{"formula": "Al1 Zn1", "sg": "Pmma", "xc": "PBE", "volume of the conventional unit cell [Å³]": 64.85, "number of formula units Z": 2}
{"formula": "Bi1 Mn1 Ni2 O6", "sg": "R3", "xc": "PBE+U", "volume of the conventional unit cell (hexagonal axes, Z = 3) [Å³]": 339.6, "volume per atom [Å³]": 11.32}
{"formula": "Ba2 O8 Si1 Ti2", "sg": "Cm", "xc": "r2SCAN", "volume of the conventional unit cell [Å³]": 812.8, "number of atoms in the cell": 52}
{"formula": "Ge2 Ta1", "sg": "I4/mmm", "xc": "mBEEF", "volume of the conventional unit cell [Å³]": 94.17, "number of formula units Z": 2, "volume per atom [Å³]": 15.70}